Rh2BeZn [P4/mmm, No. 123]; phonons alone in PBEsol, at 300 K; electron mean free path at 300 K: 9.2 nm
Hf2CBi [P63/mmc]; phonons alone in r2SCAN, at 300 K; electron mean free path at 300 K: 6.9 nm
Nb2GaC MAX phase; phonons alone in PBEsol, at 300 K; electron mean free path at 300 K: 6.7 nm